{"formula": "orthorhombic gold silver germanide Au6Ag2Ge", "sg": "Cmmm", "xc": "r2SCAN+SOC", "unit cell volume (18 atoms) [Å³]": 319.5}
{"formula": "triclinic GaBe2BS5", "sg": "P1", "xc": "r2SCAN meta-GGA", "unit cell volume (9 atoms) [Å³]": 146.4}
{"formula": "monoclinic SiGeAs2O", "sg": "P2_1", "xc": "PBE+D3", "cell volume V [Å³]": 208.0, "number of atoms in the cell": 10}
{"formula": "trigonal lutetium bismuth oxide Lu2BiO2", "sg": "P-3m1", "xc": "r2SCAN+rVV10", "unit-cell volume [Å³]": 90.35, "number of formula units Z": 1, "volume per atom [Å³]": 18.07}
{"formula": "hexagonal cadmium sulfide CdS", "sg": "P6_3/mmc", "xc": "r2SCAN+rVV10", "unit cell volume (4 atoms) [Å³]": 81.61}
{"formula": "tetragonal Ca2OTe", "sg": "I-42d", "xc": "r2SCAN+D3(BJ)", "cell volume [Å³]": 382.7, "number of atoms in the cell": 16, "volume per atom [Å³]": 23.92}
{"formula": "tetragonal cesium sodium mercury sulfide CsNaHgS2", "sg": "I-4m2", "xc": "mBEEF", "conventional cell volume (Z = 2) [Å³]": 289.9, "volume per atom [Å³]": 28.99}
{"formula": "tetragonal thallium nickel chloride Tl4Ni3Cl10", "sg": "I4/mmm", "xc": "r2SCAN+U+rVV10", "unit cell volume (34 atoms) [Å³]": 803.8}